At the r²SCAN shifted to the HSE06 gap level, GaSnIrS2 [Cm, No. 8] shows a calculated E_onset − E_g of 0.11 eV, a direct-transition absorption onset at α = 10 × 10⁴ cm⁻¹ of 2.39 eV, a direct contribution to the absorption coefficient at 589 nm of 5.1 per μm and an ideal solar cell efficiency for a 0.5 μm thick absorber with direct absorption only of 28.4 %.
According to r²SCAN shifted to the HSE06 gap, YCuSnS3 [Cmcm, No. 63] has a calculated E_onset − E_g of 0.40 eV, a direct-transition absorption onset at α = 10 × 10⁴ cm⁻¹ of 2.94 eV, a direct contribution to the absorption coefficient at 589 nm of 0.00 per μm and an ideal solar cell efficiency for a 0.5 μm thick absorber with direct absorption only of 10.9 %.
According to r²SCAN+rVV10 shifted to the HSE06 gap, RbTl2InBr4 [P2/m] has a calculated E_onset − E_g of 0.07 eV, a direct-transition absorption onset at α = 10 × 10⁴ cm⁻¹ of 3.40 eV, a direct contribution to the absorption coefficient at 589 nm of 0.00 per μm and an ideal solar cell efficiency for a 0.5 μm thick absorber with direct absorption only of 10.2 %.
At the r²SCAN+U shifted to the HSE06 gap level, Eu2Mn(BO3)2 [C2/m] shows a calculated E_onset − E_g of 0.18 eV, a direct-transition absorption onset at α = 10 × 10⁴ cm⁻¹ of 3.11 eV, a direct contribution to the absorption coefficient at 589 nm of 0.00 per μm and an ideal solar cell efficiency for a 0.5 μm thick absorber with direct absorption only of 13.5 %.
According to r²SCAN shifted to the HSE06 gap, Rb4TlLa3O8 [R-3m] has a calculated E_onset − E_g of 0.38 eV, a direct-transition absorption onset at α = 10 × 10⁴ cm⁻¹ of 3.74 eV, a direct contribution to the absorption coefficient at 589 nm of 0.00 per μm and an ideal solar cell efficiency for a 0.5 μm thick absorber with direct absorption only of 6.6 %.
According to r²SCAN+rVV10 shifted to the HSE06 gap, YBi3Te6 [P2_1/m, No. 11] has a calculated E_onset − E_g of 0.18 eV, a direct-transition absorption onset at α = 10 × 10⁴ cm⁻¹ of 1.70 eV, a direct contribution to the absorption coefficient at 589 nm of 43 per μm and an ideal solar cell efficiency for a 0.5 μm thick absorber with direct absorption only of 26.3 %.
At the r²SCAN+rVV10 shifted to the HSE06 gap level, Na2PbHfTe4 [P2/m, No. 10] shows a calculated E_onset − E_g of 0.46 eV, a direct-transition absorption onset at α = 10 × 10⁴ cm⁻¹ of 2.06 eV, a direct contribution to the absorption coefficient at 589 nm of 13 per μm and an ideal solar cell efficiency for a 0.5 μm thick absorber with direct absorption only of 17.1 %.
According to r²SCAN shifted to the HSE06 gap, Bi4ZnO9 [P2/c] has a calculated E_onset − E_g of 0.01 eV, a direct-transition absorption onset at α = 10 × 10⁴ cm⁻¹ of 2.64 eV, a direct contribution to the absorption coefficient at 589 nm of 0.00 per μm and an ideal solar cell efficiency for a 0.5 μm thick absorber with direct absorption only of 14.2 %.
At the r²SCAN shifted to the HSE06 gap level, Mg4HgS5 [R3m] shows a calculated E_onset − E_g of 0.01 eV, a direct-transition absorption onset at α = 10 × 10⁴ cm⁻¹ of 4.23 eV, a direct contribution to the absorption coefficient at 589 nm of 0.00 per μm and an ideal solar cell efficiency for a 0.5 μm thick absorber with direct absorption only of 16.3 %.